r2SCAN run on AgK3F7 in Cm finished: cell volume V (Z = 2) = 370.0 Å³
HISS run on Pt2Mo-type VNi2 in Immm finished: cell volume V = 65.11 Å³, number of formula units Z = 2
r2SCAN run on Hg2Mg in I4/mmm finished: cell volume V (Z = 2) = 130.4 Å³
RPBE run on BiPb2SbS6 in C2/m finished: cell volume V = 555.1 Å³, number of formula units Z = 2
r2SCAN run on Sn5C3 in P-43m finished: cell volume V = 162.7 Å³, number of atoms in the cell = 8, volume per atom = 20.33 Å³
PBEsol run on Sb2GaAlN4 in P3m1 finished: cell volume V (16 atoms) = 228.8 Å³, volume per atom = 14.30 Å³
r2SCAN+rVV10 run on CuAgCs2F8 in Immm finished: cell volume V = 406.3 Å³, number of atoms in the cell = 24, volume per atom = 16.93 Å³
PET-OMAD-S (machine-learned potential) run on AgZnCaBa in Amm2 finished: cell volume V = 241.1 Å³, number of atoms in the cell = 8
r2SCAN run on InRuLa3 in P63/mmc finished: cell volume V = 301.2 Å³, number of atoms in the cell = 10
r2SCAN run on Fe14CoAl in Cmmm finished: cell volume V = 376.6 Å³, number of formula units Z = 2
LDA run on ZnLi2Sc3 in P4/mmm finished: cell volume V = 112.9 Å³, number of formula units Z = 1
WC run on ZnMgS2 in P-4m2 finished: cell volume V = 83.39 Å³, number of atoms in the cell = 4, volume per atom = 20.85 Å³